{"formula": "La3NiZn2", "sg": "Pnma", "xc": "DFT (r2SCAN)", "energy above hull [meV/atom]": 13, "cohesive energy [eV/atom]": 3.53, "states at Fermi level [per eV per atom]": 0.81, "unenhanced Sommerfeld coefficient [mJ/(mol K²)]": 11.46, "density [g/cm³]": 6.63}
{"formula": "LaZn9Al2", "sg": "I41/amd", "xc": "DFT (r2SCAN)", "energy above hull [meV/atom]": 30, "cohesive energy [eV/atom]": 2.26, "states at Fermi level [per eV per atom]": 0.21, "unenhanced Sommerfeld coefficient [mJ/(mol K²)]": 6.0, "density [g/cm³]": 6.67}
{"formula": "Hf2ZrRu3", "sg": "P-3m1", "xc": "DFT (r2SCAN)", "energy above hull [meV/atom]": 0.0, "cohesive energy [eV/atom]": 7.03, "states at Fermi level [per eV per atom]": 0.17, "unenhanced Sommerfeld coefficient [mJ/(mol K²)]": 2.46, "density [g/cm³]": 12.24, "formation energy with spin-orbit coupling [eV/atom]": -0.821}
{"formula": "SrCa3Pd8", "sg": "R3m", "xc": "DFT (r2SCAN)", "energy above hull [meV/atom]": 5, "cohesive energy [eV/atom]": 4.10, "states at Fermi level [per eV per atom]": 0.51, "unenhanced Sommerfeld coefficient [mJ/(mol K²)]": 14.4, "density [g/cm³]": 7.65}
{"formula": "Ti4NbRh3", "sg": "P4/mmm", "xc": "DFT (r2SCAN)", "energy above hull [meV/atom]": 48, "cohesive energy [eV/atom]": 5.81, "states at Fermi level [per eV per atom]": 0.96, "unenhanced Sommerfeld coefficient [mJ/(mol K²)]": 18.16, "density [g/cm³]": 8.02}
{"formula": "Y4MgZn2Al", "sg": "R-3m", "xc": "DFT (r2SCAN)", "energy above hull [meV/atom]": 34, "cohesive energy [eV/atom]": 3.41, "states at Fermi level [per eV per atom]": 0.85, "unenhanced Sommerfeld coefficient [mJ/(mol K²)]": 16.00, "density [g/cm³]": 4.63}
{"formula": "NiAu6Zn", "sg": "P4/mmm", "xc": "DFT (r2SCAN)", "energy above hull [meV/atom]": 64, "cohesive energy [eV/atom]": 3.34, "states at Fermi level [per eV per atom]": 0.39, "unenhanced Sommerfeld coefficient [mJ/(mol K²)]": 7.44, "density [g/cm³]": 16.71}
{"formula": "ZrMn6Ge6", "sg": "P6/mmm", "xc": "DFT (r2SCAN)", "energy above hull [meV/atom]": 4, "cohesive energy [eV/atom]": 4.00, "states at Fermi level [per eV per atom]": 0.27, "unenhanced Sommerfeld coefficient [mJ/(mol K²)]": 8.3, "density [g/cm³]": 7.74}